First-principles data

When MnTa2V3 (R-3m, #166) is calculated with HISS, the volume of the unit cell (hexagonal axes) is 255.4 Å³ and the number of formula units Z is 3. We ran DFT-r2SCAN on Li4P2Sr (R-3m, #166) and found that its volume of the unit cell (hexagonal axes, Z = 3) is 373.8 Å³ and its volume per atom is 17.80 Å³.